compound & symmetry & functional & compression modulus [GPa] & measured \\
\hline
Lu3S2Te & P-3m1, No. 164 & DFT (PBEsol) & 94 & - \\
Al4Ga4Mg & I4/mmm, No. 139 & r2SCAN meta-GGA & 68 & - \\
AlN2Y & Pna2_1, No. 33 & DFT (PBEsol) & 152 & - \\
BiRhSm & Pnma, No. 62 & r2SCAN meta-GGA & 103 & - \\
B4Mn3W & Pmm2, No. 25 & r2SCAN meta-GGA & 263 & - \\
silicon & - & r2SCAN meta-GGA & 97 & bulk modulus = 99 GPa (experimental reference value) \\
GaN2NiZr4 & P-6m2, No. 187 & PET-OMat-S (machine-learned potential) & 146 & - \\
Sc3AsTe2 & C2/m & r2SCAN meta-GGA & 72 & - \\
Ag2AlAu & F-43m, No. 216 & r2SCAN meta-GGA & 124 & - \\
Ni9Sb2Zn & P4/mmm, No. 123 & r2SCAN meta-GGA & 188 & - \\
BiP2Sc4 & Cmcm, No. 63 & r2SCAN meta-GGA & 83 & - \\
PdSiZr & P-6m2, No. 187 & PET-OMAD-S (machine-learned potential) & 150 & - \\